{"compound": "orthorhombic potassium tetrafluorocuprate(II) (K2CuF4)", "space_group": "Cmce", "method": "r2SCAN", "remark": "without LO-TO splitting", "highest Γ-point phonon frequency [cm^-1]": 482}
{"compound": "orthorhombic YMoO3", "space_group": "Pnma", "method": "r2SCAN+U", "bulk/shear modulus ratio": 2.61, "longitudinal sound velocity [km/s]": 6.70, "shear-wave speed cs [km/s]": 3.38, "Debye velocity [km/s]": 3.79, "T_Debye [K]": 487, "κL,min [W m⁻¹ K⁻¹]": 1.4}
{"compound": "triclinic KPdHCl6", "space_group": "P-1", "method": "HSE06", "calculated band gap [eV]": 2.15}
{"compound": "TmOsB2", "space_group": "Pnma", "method": "r2SCAN", "real dielectric function ε1(633 nm)": 9.6, "ε″(633 nm)": 20}
{"compound": "trigonal CsRb2Na15As6", "space_group": "P31m", "method": "AM05", "calculated band gap [eV]": 0.00}
{"compound": "monoclinic FeCo2", "space_group": "C2/m", "method": "r2SCAN", "iron 3d density of states at the Fermi energy per eV per iron atom": 0.36, "cobalt 3d density of states at the Fermi energy per eV per cobalt atom": 0.68}
{"compound": "monoclinic manganese iodate (Mn(IO3)2)", "space_group": "P2_1", "method": "r2SCAN", "c-axis hole mass mh,c [mₑ]": 2.9, "a-axis hole mass mh,a [mₑ]": 5.7, "mh* (∥ b) [mₑ]": 6.4}
{"compound": "Pnma strontium hafnate (010) deposited on Fm-3m calcium sulfide (100)", "method": "r2SCAN+rVV10", "work of separation (WoS) [J/m2]": 1.82, "shortest interfacial contact distance [Å]": 2.44, "interface dipole Δ [eV]": -0.441}
{"compound": "monoclinic BaP2TeO8", "space_group": "C2/m", "method": "r2SCAN", "mh* (∥ b) [mₑ]": 1.4, "a-axis hole mass mh,a [mₑ]": 3.3}
{"compound": "F-43m aluminum phosphide (110) with a Pnma germanium selenide (001) overlayer", "method": "r2SCAN+rVV10 with HSE06 band edges", "VBO (GeSe − AlP) [eV]": 0.81, "CBO (GeSe − AlP) [eV]": -0.13}
{"compound": "monoclinic Tl2Ag2MnO6", "space_group": "C2/m", "method": "r2SCAN", "me* along b [mₑ]": 0.35, "electron m* at 18° relative to [101] [mₑ]": 0.43, "electron m* at 13° relative to [10−1] [mₑ]": 0.82}
{"compound": "cubic ScCo2", "space_group": "Fd-3m", "method": "LDA", "calculated band gap [eV]": 0.00, "experiment": "band gap 0 eV (MgCu2 type, a metal, no gap)"}
{"compound": "YMg2Sn2", "space_group": "P4/mmm", "method": "r2SCAN", "electron occupation of the 4d subshell per yttrium atom": 2.2, "centroid of the occupied Y 4d PDOS (EF = 0) [eV]": -2.03, "electron occupation of the 5s subshell per tin atom": 1.5, "centroid of the occupied Sn 5s PDOS (EF = 0) [eV]": -7.83, "electron occupation of the 5p subshell per tin atom": 3.5, "centroid of the occupied Sn 5p PDOS (EF = 0) [eV]": -2.88}
{"compound": "monoclinic silver(I) selenite (Ag2SeO3)", "space_group": "P2_1/c", "method": "r2SCAN", "elastic constant C11 [GPa]": 65.5, "elastic constant C12 [GPa]": 42.3, "elastic constant C13 [GPa]": 36.8, "elastic constant C22 [GPa]": 58.6, "elastic constant C23 [GPa]": 43.1, "elastic constant C33 [GPa]": 48.3}
{"compound": "tetragonal Sr2VMoO6", "space_group": "I4/mmm", "method": "r2SCAN+U", "maximum spin moment within an atomic sphere [μ_B]": 1.28}
{"compound": "tetragonal Ca2MgSn", "space_group": "P4/mmm", "method": "r2SCAN", "average volume per atom [Å³ per atom]": 28.4}
{"compound": "tetragonal PtCu2Zn5", "space_group": "I4/mmm", "method": "r2SCAN", "modulus of rigidity [GPa]": 35.4, "Young's modulus E [GPa]": 98.1, "lateral contraction ratio ν": 0.38, "density ρ [g/cm^3]": 10.2, "bulk modulus [GPa]": 141, "universal anisotropy": 12}
{"compound": "monoclinic Na3SnSb3", "space_group": "P2_1/c", "method": "r2SCAN+rVV10", "ΔEf [eV per atom]": -0.31}
{"compound": "Rb2PuS3", "space_group": "C2/m", "method": "r2SCAN+rVV10", "ΔEf [eV per atom]": -1.69}
{"compound": "chalcopyrite ZnSnP2", "space_group": "I-42d", "system": "holes", "method": "r2SCAN + spin-orbit coupling", "(S²σ/τ)_max at T = 300 K [×10¹⁰ W/(m K² s)]": 15, "(S²σ/τ)_max at T = 600 K [×10¹⁰ W/(m K² s)]": 43, "(S²σ/τ)_max at T = 900 K [×10¹⁰ W/(m K² s)]": 76}
{"compound": "orthorhombic Ba2GaPuS5", "space_group": "Cmc2_1", "method": "r2SCAN+rVV10", "mean Ba Bader volume [Å³]": 26.0, "mean Ga Bader volume [Å³]": 13.0, "mean Pu Bader volume [Å³]": 20.4, "mean S Bader volume [Å³]": 30.6}
{"compound": "a-Zn0.35In0.22Si0.22Sn0.21O1.54", "method": "r2SCAN with HSE06's shift", "remark": "a learned potential made the glass", "refractive index at 633 nm": 1.924}
{"compound": "NaBi(CO3)2", "space_group": "Pmc21", "method": "r2SCAN", "electron occupation of the 2p subshell per oxygen atom": 4.8, "DOS-weighted average of E − E_VBM over occupied O 2p states [eV]": -3.07}
{"compound": "orthorhombic YMnInS3", "space_group": "Pnma", "method": "r2SCAN+rVV10", "ΔEf [eV per atom]": -1.40}
{"compound": "monoclinic CuFeBr2Cl2", "space_group": "C2", "method": "HSE06", "max. abs. magnetic moment per Fe atom (within atomic spheres) [μ_B]": 3.88, "max. abs. magnetic moment per Br atom (within atomic spheres) [μ_B]": 0.14, "max. abs. magnetic moment per Cl atom (within atomic spheres) [μ_B]": 0.13}
{"compound": "rhombohedral Si5Ge3Sn2", "space_group": "R3m", "system": "under 4 GPa", "method": "HSE06", "average volume per atom [Å³ per atom]": 22.5}
{"compound": "tetragonal CaLa3Cu4", "space_group": "P4/mmm", "method": "r2SCAN", "CIELAB lightness L*": 76, "colour parameter a*": -6, "CIELAB b* (+ yellow, − blue)": -1, "C* (CIELAB color)": 6}
{"compound": "Ba2CoPtN", "space_group": "P4/mmm", "system": "at 6 GPa", "method": "PBEsol+DMFT", "max. long-lived d moment (PM state) [μ_B]": 1.451, "largest instantaneous d-shell magnetic moment [μ_B]": 1.869}
{"compound": "Hf2GaSb3", "space_group": "P-4m2", "method": "r2SCAN", "centroid of the occupied Sb 5s PDOS (EF = 0) [eV]": -9.47, "electron occupation of the 5p subshell per antimony atom": 3.4, "centroid of the occupied Sb 5p PDOS (EF = 0) [eV]": -3.02}
{"compound": "monoclinic Rb2Ag(SCN)3", "space_group": "P2_1/c", "method": "r2SCAN shifted to the HSE06 gap", "refractive index n at 33° from [100] (λ = 589 nm)": 1.82, "RI at 589 nm (along b)": 1.86, "refractive index at 589 nm at 51° to the c axis": 1.87}
{"compound": "Tl2AcSbTe4", "space_group": "P2/m", "method": "r2SCAN+rVV10", "mean Tl Bader volume [Å³]": 33.0, "mean Ac Bader volume [Å³]": 27.3, "mean Sb Bader volume [Å³]": 26.7, "mean Te Bader volume [Å³]": 43.6}
{"compound": "Zr6AlO", "space_group": "R-3", "method": "PBEsol", "bulk modulus B0 [GPa]": 116}